| Crystal | Symmetry | Case | Method | κl,avg (300 K, BTE, r2SCAN, mass of one element modified) [W m⁻¹ K⁻¹] | Maximum directional κL at room temperature from the r2SCAN phonon Boltzmann transport equation with one element's mass modified [W m⁻¹ K⁻¹] | κ_lat along the lowest-conductivity axis (T = 300 K, BTE, r²SCAN, mass of one atomic species changed) [W m⁻¹ K⁻¹] | Lattice thermal conductivity anisotropy κ_max/κ_min at room temperature with one element's mass changed (BTE, r2SCAN) | r2SCAN BTE isotope-pure κph at room temperature, averaged over directions, with one element assigned a different mass [W m⁻¹ K⁻¹] | Average frequency-normalised phonon broadening at room temperature from Boltzmann transport in r2SCAN with a modified mass for one element [%] |
|---|---|---|---|---|---|---|---|---|---|
| ordered Ge₀.₁₂₅Si₀.₈₇₅ | No. 215 | temperature: 300, mass of: Ge, mass: 28.1 | Boltzmann equation in r²SCAN, with Ge's mass set to 28.1 | 141.34 | 141.34 | 141.34 | 1.00 | 151.04 | 0.29 |